Calculated properties

Within r2SCAN+rVV10, B2S2Se (P2_1/c) is found to have a calculated direct band gap of 2.48 eV.
Within DFT-HSE06, Cs3F2I (Immm) is found to have a calculated direct band gap of 5.27 eV, a calculated E_gap with SO coupling of 4.98 eV and a calculated lowest direct energy gap with spin–orbit effects of 4.98 eV.
Within DFT-HSE06, orthorhombic CsH3Mg is found to have a calculated direct band gap of 4.02 eV.
lillianite Bi2Pb3S6 was studied in DFT-HSE06 (remark: it relaxed far from the starting structure), where its calculated direct band gap equals 1.20 eV.
CaSn4Te5 (Immm) was studied in DFT-HSE06, where its calculated direct band gap equals 0.68 eV, its calculated E_gap with SO coupling equals 0.40 eV and its calculated lowest direct energy gap with spin–orbit effects equals 0.40 eV.
Within DFT-HSE06, Sr6Pt(CN2)2N3 (P21212) is found to have a calculated direct band gap of 1.11 eV.
Within DFT-HSE06, Ca2CoHfO6 (P21/c) is found to have a calculated direct band gap of 2.81 eV and a calculated E_gap with SO coupling of 2.79 eV.
Ba2CuAgAs2 (P-6m2) was studied in DFT-HSE06, where its calculated direct band gap equals 0.80 eV, its calculated E_gap with SO coupling equals 0.45 eV and its calculated lowest direct energy gap with spin–orbit effects equals 0.74 eV.